Ca3RhCu (space group Pmmn) by r2SCAN => formation energy relative to the convex hull 48 meV per atom, cohesion energy 3.34 eV per atom, total DOS at the Fermi energy 0.43 per eV per atom, unenhanced Sommerfeld coefficient γ 5.05 mJ/(mol K²), calculated density 3.78 g/cc
LaNi2Au3 (space group Imm2) by r2SCAN => formation energy relative to the convex hull 93 meV per atom, cohesion energy 4.34 eV per atom, total DOS at the Fermi energy 0.25 per eV per atom, unenhanced Sommerfeld coefficient γ 3.60 mJ/(mol K²), calculated density 13.37 g/cc, ΔH_f (incl. SOC) -0.436 eV per atom
LiNi4Al3 (space group P4/mmm) by r2SCAN => formation energy relative to the convex hull 39 meV per atom, cohesion energy 4.36 eV per atom, total DOS at the Fermi energy 0.40 per eV per atom, unenhanced Sommerfeld coefficient γ 7.60 mJ/(mol K²), calculated density 5.82 g/cc
YCo5Si3 (space group P63/m) by r2SCAN => formation energy relative to the convex hull 40 meV per atom, cohesion energy 5.13 eV per atom, total DOS at the Fermi energy 0.59 per eV per atom, unenhanced Sommerfeld coefficient γ 12.42 mJ/(mol K²), calculated density 6.89 g/cc
TiNb2Al (space group P4/mmm) by r2SCAN => formation energy relative to the convex hull 41 meV per atom, cohesion energy 5.53 eV per atom, total DOS at the Fermi energy 1.05 per eV per atom, unenhanced Sommerfeld coefficient γ 9.92 mJ/(mol K²), calculated density 6.32 g/cc
EuMn2Sb2 (space group P-3m1) by r2SCAN+rVV10 => formation energy relative to the convex hull 0.0 meV per atom, cohesion energy 3.64 eV per atom, total DOS at the Fermi energy 0.12 per eV per atom, unenhanced Sommerfeld coefficient γ 1.40 mJ/(mol K²), calculated density 6.29 g/cc, ΔH_f (incl. SOC) -0.658 eV per atom
Nb3Fe (space group P2_1/m) by r2SCAN => formation energy relative to the convex hull 148 meV per atom, cohesion energy 5.86 eV per atom, total DOS at the Fermi energy 0.74 per eV per atom, unenhanced Sommerfeld coefficient γ 7.00 mJ/(mol K²), calculated density 8.39 g/cc
NaCrPo2 (space group P-3m1) by r2SCAN+rVV10 => formation energy relative to the convex hull 0.0 meV per atom, cohesion energy 2.94 eV per atom, total DOS at the Fermi energy 0.12 per eV per atom, unenhanced Sommerfeld coefficient γ 1.16 mJ/(mol K²), calculated density 7.22 g/cc, ΔH_f (incl. SOC) -0.419 eV per atom
La2NiPt4Si3 (space group P-4m2) by r2SCAN => formation energy relative to the convex hull 63 meV per atom, cohesion energy 5.98 eV per atom, total DOS at the Fermi energy 0.69 per eV per atom, unenhanced Sommerfeld coefficient γ 16.3 mJ/(mol K²), calculated density 10.99 g/cc, ΔH_f (incl. SOC) -1.041 eV per atom
V6BP2 (space group P-62m) by r2SCAN => formation energy relative to the convex hull 104 meV per atom, cohesion energy 5.32 eV per atom, total DOS at the Fermi energy 0.59 per eV per atom, unenhanced Sommerfeld coefficient γ 12.42 mJ/(mol K²), calculated density 5.90 g/cc
Ti4AgSi4 (space group C2/m) by r2SCAN => formation energy relative to the convex hull 125 meV per atom, cohesion energy 5.06 eV per atom, total DOS at the Fermi energy 0.47 per eV per atom, unenhanced Sommerfeld coefficient γ 9.99 mJ/(mol K²), calculated density 4.98 g/cc
Mg4Pt2Au3 (space group C2/m) by r2SCAN => formation energy relative to the convex hull 47 meV per atom, cohesion energy 3.82 eV per atom, total DOS at the Fermi energy 0.24 per eV per atom, unenhanced Sommerfeld coefficient γ 5.04 mJ/(mol K²), calculated density 12.02 g/cc, ΔH_f (incl. SOC) -0.643 eV per atom
La4RuIn2 (space group P2_1/m) by r2SCAN => formation energy relative to the convex hull 76 meV per atom, cohesion energy 4.30 eV per atom, total DOS at the Fermi energy 0.71 per eV per atom, unenhanced Sommerfeld coefficient γ 11.76 mJ/(mol K²), calculated density 6.81 g/cc
CoPt8 (space group I4/mmm) by r2SCAN => formation energy relative to the convex hull 0.0 meV per atom, cohesion energy 5.65 eV per atom, total DOS at the Fermi energy 1.05 per eV per atom, unenhanced Sommerfeld coefficient γ 22.32 mJ/(mol K²), calculated density 20 g/cc, ΔH_f (incl. SOC) -0.072 eV per atom
Pd5AgAs (space group P4/mmm) by r2SCAN => formation energy relative to the convex hull 24 meV per atom, cohesion energy 3.97 eV per atom, total DOS at the Fermi energy 0.36 per eV per atom, unenhanced Sommerfeld coefficient γ 5.88 mJ/(mol K²), calculated density 10.6 g/cc
LaRhIrGe2 (space group P4/nmm) by r2SCAN => formation energy relative to the convex hull 0.0 meV per atom, cohesion energy 5.77 eV per atom, total DOS at the Fermi energy 0.57 per eV per atom, unenhanced Sommerfeld coefficient γ 6.70 mJ/(mol K²), calculated density 10.29 g/cc, ΔH_f (incl. SOC) -0.918 eV per atom
Mg4Pd2Zn3 (space group P-3m1) by r2SCAN => formation energy relative to the convex hull 79 meV per atom, cohesion energy 2.53 eV per atom, total DOS at the Fermi energy 0.27 per eV per atom, unenhanced Sommerfeld coefficient γ 5.85 mJ/(mol K²), calculated density 5.77 g/cc
Ti4SnC2P (space group P-6m2) by r2SCAN => formation energy relative to the convex hull 22 meV per atom, cohesion energy 6.05 eV per atom, total DOS at the Fermi energy 0.29 per eV per atom, unenhanced Sommerfeld coefficient γ 5.52 mJ/(mol K²), calculated density 5.51 g/cc, ΔH_f (incl. SOC) -0.976 eV per atom
VMnRu (space group I4mm) by r2SCAN => formation energy relative to the convex hull 23 meV per atom, cohesion energy 4.99 eV per atom, total DOS at the Fermi energy 0.96 per eV per atom, unenhanced Sommerfeld coefficient γ 6.78 mJ/(mol K²), calculated density 8.37 g/cc
Y4PdSe2S (space group P2/m) by r2SCAN => formation energy relative to the convex hull 33 meV per atom, cohesion energy 5.36 eV per atom, total DOS at the Fermi energy 0.49 per eV per atom, unenhanced Sommerfeld coefficient γ 9.20 mJ/(mol K²), calculated density 5.75 g/cc
YRu2B2 (space group I4/mmm) by r2SCAN => formation energy relative to the convex hull 63 meV per atom, cohesion energy 6.37 eV per atom, total DOS at the Fermi energy 0.37 per eV per atom, unenhanced Sommerfeld coefficient γ 4.35 mJ/(mol K²), calculated density 7.05 g/cc
ThPdAl (space group P-62m) by r2SCAN => formation energy relative to the convex hull 0.0 meV per atom, cohesion energy 5.37 eV per atom, total DOS at the Fermi energy 0.45 per eV per atom, unenhanced Sommerfeld coefficient γ 3.15 mJ/(mol K²), calculated density 9.46 g/cc, ΔH_f (incl. SOC) -0.839 eV per atom
Pa2CTe2 (space group C2/m) by r2SCAN => formation energy relative to the convex hull 0.0 meV per atom, cohesion energy 5.93 eV per atom, total DOS at the Fermi energy 0.32 per eV per atom, unenhanced Sommerfeld coefficient γ 3.80 mJ/(mol K²), calculated density 9.60 g/cc, ΔH_f (incl. SOC) -0.962 eV per atom
Li4Hg (space group I4/m) by r2SCAN => formation energy relative to the convex hull 0.0 meV per atom, cohesion energy 1.59 eV per atom, total DOS at the Fermi energy 0.37 per eV per atom, unenhanced Sommerfeld coefficient γ 4.35 mJ/(mol K²), calculated density 4.29 g/cc, ΔH_f (incl. SOC) -0.264 eV per atom
Zr2VRh (space group P4/mmm) by r2SCAN => formation energy relative to the convex hull 4 meV per atom, cohesion energy 5.83 eV per atom, total DOS at the Fermi energy 0.88 per eV per atom, unenhanced Sommerfeld coefficient γ 8.28 mJ/(mol K²), calculated density 7.64 g/cc
Y2Pt6Si (space group R-3m) by r2SCAN => formation energy relative to the convex hull 0.0 meV per atom, cohesion energy 6.40 eV per atom, total DOS at the Fermi energy 0.33 per eV per atom, unenhanced Sommerfeld coefficient γ 7.02 mJ/(mol K²), calculated density 14.44 g/cc, ΔH_f (incl. SOC) -1.135 eV per atom
Mn2Rh5CuB2 (space group P4/mbm) by r2SCAN => formation energy relative to the convex hull 0.0 meV per atom, cohesion energy 5.42 eV per atom, total DOS at the Fermi energy 0.41 per eV per atom, unenhanced Sommerfeld coefficient γ 9.6 mJ/(mol K²), calculated density 9.57 g/cc
RhPt3Ge2 (space group Pmc21) by r2SCAN => formation energy relative to the convex hull 69 meV per atom, cohesion energy 5.44 eV per atom, total DOS at the Fermi energy 0.25 per eV per atom, unenhanced Sommerfeld coefficient γ 3.48 mJ/(mol K²), calculated density 15.27 g/cc, ΔH_f (incl. SOC) -0.362 eV per atom
Pd3Cu2Au6 (space group P-1) by r2SCAN => formation energy relative to the convex hull 30 meV per atom, cohesion energy 3.78 eV per atom, total DOS at the Fermi energy 0.29 per eV per atom, unenhanced Sommerfeld coefficient γ 7.5 mJ/(mol K²), calculated density 15.58 g/cc, ΔH_f (incl. SOC) -0.095 eV per atom
CsCuCrTe2Se (space group P21/m) by r2SCAN+rVV10 => formation energy relative to the convex hull 36 meV per atom, cohesion energy 3.41 eV per atom, total DOS at the Fermi energy 0.26 per eV per atom, unenhanced Sommerfeld coefficient γ 3.72 mJ/(mol K²), calculated density 5.60 g/cc, ΔH_f (incl. SOC) -0.682 eV per atom
Ta6Mo5Pt (space group Immm) by r2SCAN => formation energy relative to the convex hull 0.0 meV per atom, cohesion energy 7.11 eV per atom, total DOS at the Fermi energy 0.45 per eV per atom, unenhanced Sommerfeld coefficient γ 12.7 mJ/(mol K²), calculated density 14.68 g/cc, ΔH_f (incl. SOC) -0.322 eV per atom
Pd3PtAu12 (space group P4/mmm) by r2SCAN => formation energy relative to the convex hull 13 meV per atom, cohesion energy 3.75 eV per atom, total DOS at the Fermi energy 0.35 per eV per atom, unenhanced Sommerfeld coefficient γ 13.3 mJ/(mol K²), calculated density 17.74 g/cc, ΔH_f (incl. SOC) -0.063 eV per atom